{"formula": "monoclinic La5BaSb6", "sg": "C2/m, monoclinic", "xc": "r2SCAN meta-GGA", "cell volume V [Å³]": 878.4, "number of formula units Z": 2}
{"formula": "rock salt BN", "xc": "PET-OMAD-S (machine-learned potential)", "unit cell volume (Z = 4) [Å³]": 42.24}
{"formula": "tetragonal K4TeSe", "sg": "P4/mmm, tetragonal", "xc": "HSE06 hybrid DFT", "volume of the unit cell [Å³]": 251.3, "number of formula units Z": 1}
{"formula": "PtIn2Te5", "sg": "Pmma", "xc": "r²SCAN+rVV10", "conventional cell volume [Å³]": 522.1, "number of formula units Z": 2}
{"formula": "rhombohedral Al4IrRu2Ni", "sg": "R-3m, rhombohedral", "xc": "r2SCAN meta-GGA", "unit cell volume (hexagonal axes) [Å³]": 309.1, "number of formula units Z": 3}
{"formula": "trigonal In3GaN4", "sg": "P3m1, trigonal", "xc": "PET-MAD-S 1.6 (machine-learned potential)", "volume of the unit cell [Å³]": 116.1, "number of formula units Z": 1}
{"formula": "orthorhombic Sn3Nb12Sb", "sg": "Pmmm, orthorhombic", "xc": "r2SCAN meta-GGA", "unit cell volume [Å³]": 297.4, "number of atoms in the cell": 16}
{"formula": "rhombohedral SnNiPtLa", "sg": "R3m, rhombohedral", "xc": "DFT (PBEsol)", "conventional cell volume (hexagonal axes, 12 atoms) [Å³]": 250.3}